DFT results

| crystal | space group | theory | absorption of a small sphere in water (400 to 700 nm) [μm²/μm³] | absorption of a small sphere in water (700 to 1350 nm) [μm²/μm³] |
|---|---|---|---|---|
| Ta2CAs | R3m | r2SCAN | 12 | 7.1 |
| Au1 Sn1 Sr1 Zn2 | I4mm | r2SCAN | 16 | 6.1 |
| Au2 Sn2 Sr1 | I4/mmm | r2SCAN | 16 | 8.1 |
| CaPt5Si2 | Immm | r2SCAN | 17 | 4.9 |
| Fe1 P1 Ta1 | Pnma | r2SCAN | 10 | 2.7 |
| PtAsTe4 | C2/m | r2SCAN+rVV10 | 12 | 2.8 |
| Mo6 Ta1 | C2/m | r2SCAN | 9.4 | 4.1 |
| Lu3 Rh9 Si2 Sn3 | P-62m | r2SCAN | 17 | 4.6 |
| NbPtGa | P63/mmc | r2SCAN | 13 | 4.1 |
| Ga3 Mg2 Zn1 | Cm | r2SCAN | 6.2 | 3.1 |
| Au1 Mn2 Zr3 | P4/mmm | r2SCAN | 19 | 5.6 |
| Ta1 Te4 Zr1 | P-3m1 | r2SCAN+rVV10 | 18 | 7.1 |